ordered Cs₀.₅Li₀.₅HgBr₃ (R3̄, #148)
functional: r²SCAN+rVV10
unit cell volume (hexagonal axes, 30 atoms): 1072 Å³
volume per atom: 35.73 Å³

CdHg₃S₃Se (R3m, #160)
functional: Stillinger-Weber (force field)
unit-cell volume (hexagonal axes): 618.4 Å³
number of formula units Z: 3